Formula; Space group; Theory; Result
tetragonal LiBSnO₄; I4̄, tetragonal; PET-OMat-S (machine-learned potential); "unit cell volume 161.2 Å³; number of atoms in the cell 14; volume per atom 11.52 Å³"
monoclinic Pt₃NiGe₂Si₂; Pm, monoclinic; vdW-DF-cx; unit cell volume (Z = 1) 121.4 Å³
trigonal Au₃RbSe₂; P3̄m1, trigonal; r2SCAN+rVV10; unit cell volume (6 atoms) 167.0 Å³
monoclinic ZrAl₂N₂; C2/m, monoclinic; rVV10; unit cell volume (10 atoms) 119.8 Å³
tetragonal Al₃AgSb₂Te₂; P4̄m2, tetragonal; r2SCAN; "unit cell volume 240.9 Å³; number of formula units Z 1"
orthorhombic MoCrN₂; Pmm2, orthorhombic; PBEsol; "unit cell volume 35.68 Å³; number of atoms in the cell 4"
CdTe; -; SCAN; "unit cell volume 277.8 Å³; number of atoms in the cell 8"
tetragonal Cu₃MgPd₂; P4/mmm, tetragonal; PBEsol; "unit cell volume 81.15 Å³; number of formula units Z 1"
rhombohedral InBi₃S₆; R3m, rhombohedral; r2SCAN+rVV10; unit cell volume (hexagonal axes, Z = 3) 756.0 Å³
GeMoO5; C2/c; r2SCAN+U; "unit cell volume (28 atoms) 380.5 Å³; volume per atom 13.59 Å³"
rhombohedral GeSb₂Te₄; R3m, rhombohedral; LDA; "unit cell volume (hexagonal axes) 637.6 Å³; number of atoms in the cell 21"
monoclinic Pr₅CaLiC₂Br₁₀; Cm, monoclinic; r2SCAN; "unit cell volume (Z = 2) 1118 Å³; volume per atom 29.41 Å³"
rhombohedral NbZr₃C₂N₂; R3̄m, rhombohedral; optPBE-vdW; "unit cell volume (hexagonal axes) 294.0 Å³; number of formula units Z 3"
Nb2V2CN3; P2/m; PBEsol; unit cell volume (Z = 1) 76.69 Å³
Ti4Rh2Pt2Cu3AgAl4; I-42m; PET-OMat-S (machine-learned potential); "unit cell volume 469.5 Å³; number of formula units Z 2; volume per atom 14.67 Å³"
tetragonal Mn₃Nb₂Ta; P4/mmm, tetragonal; PBEsol; "unit cell volume 83.21 Å³; number of atoms in the cell 6"
GaAl3P2As2; Amm2; AM05; "unit cell volume 349.8 Å³; number of atoms in the cell 16"
Ca6SiGeO2; Fm-3m; MACE-MPA-0+D3(BJ) (machine-learned potential); "unit cell volume (40 atoms) 838.6 Å³; volume per atom 20.96 Å³"
cubic Cu₃HfS₄; P4̄3m, cubic; r2SCAN+SOC; "unit cell volume 169.1 Å³; number of formula units Z 1"
RbCrS2; C2/c; r2SCAN; unit cell volume (Z = 4) 447.1 Å³
VHfCN; P4/nmm; MACE-MPA-0 (machine-learned potential); unit cell volume (8 atoms) 85.59 Å³
tetragonal Au₂Ag₅; I4/mmm, tetragonal; PBEsol; unit cell volume (Z = 2) 234.3 Å³
monoclinic Ti₃ZrSi₄; Pm, monoclinic; SevenNet-l3i5 (machine-learned potential); "unit cell volume 125.9 Å³; number of formula units Z 1"
Sn7GeSi4C4; Cm; r2SCAN; "unit cell volume 592.2 Å³; number of formula units Z 2; volume per atom 18.51 Å³"
monoclinic Ga₅AsSb₄; Cm, monoclinic; r2SCAN; "unit cell volume 550.8 Å³; number of formula units Z 2"
Pb2CdSnS4; R3m; PBEsol; "unit cell volume (hexagonal axes) 566.9 Å³; number of atoms in the cell 24; volume per atom 23.62 Å³"
trigonal Zn₂Au₂SrMg; P3̄m1, trigonal; PET-OMat-S (machine-learned potential); "unit cell volume (6 atoms) 129.3 Å³; volume per atom 21.55 Å³"
orthorhombic Pb₂Cs₂O₃; Pmmn, orthorhombic; r2SCAN+rVV10; "unit cell volume 366.9 Å³; number of atoms in the cell 14; volume per atom 26.21 Å³"
monoclinic PtHfSe₃Te; Cm, monoclinic; rVV10; unit cell volume (Z = 4) 616.3 Å³
orthorhombic RbHPo; Amm2, orthorhombic; r2SCAN+rVV10; unit cell volume (12 atoms) 395.2 Å³
monoclinic HfAg₂S₂Te; C2/m, monoclinic; r2SCAN; unit cell volume (24 atoms) 616.3 Å³
cubic MnMoV₂; Fm3̄m, cubic; r2SCAN; "unit cell volume 208.2 Å³; number of atoms in the cell 16; volume per atom 13.01 Å³"